First-principles data

r²SCAN predicts that cubic MnFeCoAl [F-43m] has a total magnetic moment per formula unit of 2.98 μB.

r²SCAN gives orthorhombic CoVO3F [Cmc21] a total magnetic moment per formula unit of 0.00 μB.

LDA gives orthorhombic CrBrI2 [Amm2] (remark: not the ground state) a total magnetic moment per formula unit of 3.0 μB.

r²SCAN gives tetragonal LuPaO4 [P4/mmm] a total magnetic moment per formula unit of 0.00 μB.

r²SCAN predicts that pekovite (SrSi2B2O8) has a total magnetic moment per formula unit of 0.00 μB.

r²SCAN gives hexagonal Hf3N2S [P-6m2] a total magnetic moment per formula unit of 0.00 μB.

r²SCAN+rVV10 predicts that orthorhombic Y2Cu3As4 [Cmcm] has a total magnetic moment per formula unit of 0.00 μB.

r²SCAN+rVV10 gives Cu2Al2Si5Se6S4 [C2] a total magnetic moment per formula unit of 0.00 μB.

GGA-PBE gives VRe2As6 [P2/m] (remark: another spin order may be lower) a total magnetic moment per formula unit of 1.07 μB.

r²SCAN+U gives orthorhombic Cu2FeF6 [Pnnn] a total magnetic moment per formula unit of 4.00 μB.

GGA-PBEsol predicts that monoclinic Rb2TlAuS2 [C2/c] has a total magnetic moment per formula unit of 0.00 μB.

optPBE-vdW gives L12 NpGa3 a total magnetic moment per formula unit of 0.00 μB.

HSE gives rhombohedral Na2TaSbO6 [R-3] a total magnetic moment per formula unit of 0.00 μB.

MGGAC gives Cu3Au-type PtNi3 a total magnetic moment per formula unit of 2.87 μB.

GGA-PBEsol gives orthorhombic CoNiFe2 [Imm2] (remark: another spin order may be lower) a total magnetic moment per formula unit of 6.59 μB.

TPSS gives Ca2CoZnO2S2 [P3m1] (remark: another spin order may be lower) a total magnetic moment per formula unit of 3.00 μB.